First-principles data

According to r²SCAN+rVV10, ZrTi5N6 (space group C2/m) has a conventional cell volume of 238.3 Å³ and a number of atoms in the cell of 24.
According to LDA, SiGe (space group P3m1) has a cell volume V of 251.4 Å³, a number of atoms in the cell of 12 and a volume per atom of 20.95 Å³.
According to optB88-vdW, CrPI (space group P-6m2) has a conventional cell volume (Z = 2) of 153.8 Å³.
According to HSE06+D3, Sn<sub>3</sub>TiS<sub>3</sub>Se<sub>5</sub> (space group No. 6) has a volume of the conventional unit cell (Z = 1) of 296.6 Å³.
At the PBE+D3(BJ) level, cubic ZnS shows a cell volume V of 155.7 Å³ and a number of atoms in the cell of 8.
According to rVV10, ReMoSe<sub>4</sub> (space group No. 187) has a conventional cell volume of 128.8 Å³, a number of atoms in the cell of 6 and a volume per atom of 21.46 Å³.
According to PBEsol, Zr2As (space group P-62m) has a cell volume V of 173.8 Å³, a number of formula units Z of 3 and a volume per atom of 19.31 Å³.
According to r2SCAN, Pb2CGe (space group R3m) has a conventional cell volume (hexagonal axes, 12 atoms) of 302.5 Å³.
According to r2SCAN, SrLaMgTaO6 (space group Pc) has a unit cell volume of 254.0 Å³ and a number of formula units Z of 2.
At the r²SCAN+rVV10 level, In<sub>2</sub>SrSe<sub>4</sub> (space group No. 62) shows a cell volume of 714.8 Å³ and a number of atoms in the cell of 28.
According to HSE06, Ca2Si5N8 (space group Cc) has a unit-cell volume (60 atoms) of 719.4 Å³.
According to r2SCAN, Li<sub>6</sub>O<sub>5</sub>AsI (space group No. 216) has a conventional cell volume of 625.6 Å³ and a number of atoms in the cell of 52.